Simulation summary

crystal; symmetry; system; theory; remark; result; measured
YFeO3; R-3c; -; r2SCAN+SOC; -; magnetic moment 0.99 μB per atom; -
YPd3Al2; P6/mmm; -; WC; -; density of electronic states g(E) within roughly 0.2 eV on either side of the Fermi level 0.492 states/eV per atom; -
Cd2AuGaTe4; I-42m; -; r2SCAN meta-GGA; -; formation enthalpy -0.41 eV/atom; -
tetragonal PtS; -; -; HSEsol; -; calculated smallest direct gap 1.784 eV; optical gap 0.8 eV (298 K)
Sc2SnO2; I4/mmm; -; r2SCAN meta-GGA; -; "plasma frequency 5.42 eV; √⟨v_F²⟩ 10.6 ×10⁵ m/s; ρ·λ 19.7 ×10⁻¹⁶ Ω m²; minimum plasma energy ħω_p 0.57 eV; highest plasma frequency ωp in any direction 6.62 eV; resistivity scaling figure of merit ρλ for the best axis 13.2 ×10⁻¹⁶ Ω m²"; -
RbYS2; P6_3/mmc; under biaxial strain of +1.5% in the (10-10) plane; DFT (PBEsol); -; "strain energy per atom 3.357 meV per atom; average in-plane stress (tensile positive) 1.331 GPa"; -
Y2ZnPtO6; P21/c; holes; r2SCAN + spin-orbit coupling; -; "maximum power factor divided by relaxation time at room temperature 9.2 ×10¹⁰ W/(m K² s); maximum power factor divided by relaxation time at 600 K 14 ×10¹⁰ W/(m K² s); maximum power factor divided by relaxation time at 900 K 14 ×10¹⁰ W/(m K² s)"; -
ScInN2; C2/m; -; DFT-LDA; doubtful; mh* (harmonic average over directions) 0.598 m₀; -
Na3Ti2VSe6; C2/m; -; r2SCAN meta-GGA; -; "valence-band effective DOS at room temperature 2.9e+19 cm^-3; spacing between the uppermost valence band and the next one of like spin 0.12 eV; energy distance to the opposite-spin VBM 0.80 eV"; -
Sc5HfAl2; Pbam; -; r2SCAN meta-GGA; -; "worst-axis ρ0λ 26.4 ×10⁻¹⁶ Ω m²; spin polarization of the current -22 %"; -
Pb5S3Te2(010) surface; R-3m; thickness t = 8.7 Å; DFT-LDA; -; VBM depth below vacuum 4.89 eV; -
MnRh4; I4/m; -; DFT (PBEsol); -; "ρ (I ∥ a) at room temperature 23 micro-ohm cm; resistivity ρc at room temperature 25 micro-ohm cm"; -
CuTeF6; C2/c; -; r2SCAN meta-GGA; -; "elastic constant C44 23.1 GPa; elastic constant C55 34.2 GPa; elastic constant C66 13.4 GPa; elastic constant C15 7.1 GPa; elastic constant C25 2.6 GPa; elastic constant C35 13.4 GPa"; -
C9H14O4S; P-1; -; r2SCAN+rVV10; -; "linear pressure coefficient of Eg -27.4 meV/GPa; calculated change in band gap per unit volumetric strain 0.35 eV; calculated direct band gap deformation potential ∂Eg,dir/∂ln V 0.29 eV; hydrostatic bulk modulus 12.8 GPa"; -
AlBP2; Pmn21; +0.75% uniaxial strain along [100]; r2SCAN meta-GGA; -; "frequency of the lowest Γ-point optical mode (negative values denote imaginary frequencies) 112.4 cm^-1; orientation-averaged phonon thermal conductivity at room temperature 66.01 W/m-K; average lattice thermal conductivity of the isotopically pure crystal at room temperature 66.85 W/m-K"; -
Y3Se2S2; C2/m; -; r2SCAN+rVV10; -; "Y 4d projected DOS at the Fermi level (states/eV per Y atom) 0.48; Se 4p projected DOS at the Fermi level (states/eV per Se atom) 0.049; S 3p projected DOS at the Fermi level (states/eV per S atom) 0.041"; -
BaLaCrO4; I4mm; -; r2SCAN+U and HSE06; -; "electronic dielectric constant 4.54; ionic dielectric constant ε_ion 19.5; index of refraction 2.13; Δn 0.053; sub-bandgap reflectance 0.130; electronic dipole polarizability 12.8 Å³ per formula unit"; -
Mn5Si3-type Zr5Si3; P63/mcm; Li substituting for Si, 1 in 12; r2SCAN meta-GGA; -; density of electronic states g(E) within roughly 0.4 eV on either side of the Fermi level 0.565 states/eV per atom; -
CuPdAg4; C2/m; -; r2SCAN meta-GGA; -; density of electronic states g(E) within roughly 0.2 eV on either side of the Fermi level 0.285 states/eV per atom; -
Ba5V2O4S8; Cmce; -; r2SCAN meta-GGA; -; formation enthalpy -2.23 eV/atom; -
y-Y2Si2O7; -; substitutional Al on the Si site (AlSi), atomic position 2e: 0.15, 0.25, 0.57; HSE06 hybrid DFT; further charges may be stable; "acceptor level (1-/0) above Ev 0.98 eV; acceptor level (1-/0) below Ec 6.09 eV"; -
ZrIr4Zn2Ge; P4/mmm; -; r2SCAN meta-GGA; -; "rigidity modulus 86.1 GPa; elastic modulus 230 GPa; Poisson's coefficient ν 0.34; ρ 15.1 g/cm^3; hydrostatic bulk modulus 233 GPa; universal anisotropy index A^U 0.63"; -
NaSnN; P6_3mc; -; r2SCAN meta-GGA; -; Miller coefficient 0.039 pm/V; -
Cs3Ag2H4Br4F5; P-42m; -; HSE06 hybrid DFT; -; "calculated smallest valence-to-conduction band separation at the same k-point 3.95 eV; calculated electronic band gap Eg with SOC included 3.84 eV"; -
a-HfO2 covered by MoNb; -; -; r2SCAN meta-GGA; a learned potential made the glass; "work function Φ of the detached electrode 3.951 eV; work per unit area to separate the interface without relaxation 2.819 J/m²"; -
P42/mnm RuO2(110) on Fm-3m NaCl(100); -; -; r2SCAN+rVV10; this method failed a lab check: work of separation; work of separation (WoS) 0.559 J/m²; -
V2Fe2C3; C2/m; double counting: fixed, bands: r2scan, kelvin: 600; r2SCAN+DMFT at 600 K with a fixed double counting, paramagnetic; -; "DMFT gap in the paramagnetic phase 0.0 eV; DMFT mass enhancement 1.44; coefficient of the T-linear electronic heat capacity per formula unit in DMFT 19.7 mJ/(mol K²); largest long-time local moment (z component, paramagnetic DMFT) 0.45 Bohr magnetons; maximum instantaneous local moment along a single axis (DMFT) 1.81 Bohr magnetons"; -
scheelite-type CaZnF4(001)/pyrochlore La2Sn2O7(100) stack; -; -; r2SCAN+rVV10; -; "work of separation (WoS) 1.18 J/m²; shortest interatomic distance across the interface 2.05 Å; interfacial dipole 0.426 eV"; -
Ca5AgAl2; I4/mcm; -; r2SCAN meta-GGA; -; "Ca 3d projected DOS at the Fermi level (states/eV per Ca atom) 0.52; Ag 4d projected DOS at the Fermi level (states/eV per Ag atom) 0.018; Al 3p projected DOS at the Fermi level (states/eV per Al atom) 0.91"; -
WNi2Si3; Pmc21; -1.5% biaxial strain in the (100) plane; r2SCAN meta-GGA; -; "lattice parameter along the a axis 3.476 Å; lattice parameter b 8.512 Å; cell parameter along the c axis 5.105 Å; ρ 8.476 g/cm^3; nearest-neighbor distance averaged over all atoms 2.291 Å; minimum distance from W to its nearest neighbors 2.503 Å"; -
La2WO6; P212121; -; r2SCAN shifted to the HSE06 gap; -; "energy at which direct absorption first reaches 1 per micrometre 4.92 eV; calculated onset energy in excess of the band gap Eg 0.21 eV; energy at which direct absorption first reaches 10 per micrometre 5.14 eV; linear absorption coefficient (direct transitions, 589 nm) 0.00 per μm; limiting efficiency of a 0.5-micrometre-thick solar cell based on the direct absorption spectrum 0.0 %"; -
Rb2ReCl4F2; C2/m; -; r2SCAN+rVV10 shifted to the HSE06 gap; -; "zero-frequency electronic refractive index 1.76; electronic dielectric constant 3.09; n(589 nm) 1.79; Δn(λ → ∞) 0.163; Δn(589 nm) 0.189; constringence 26"; -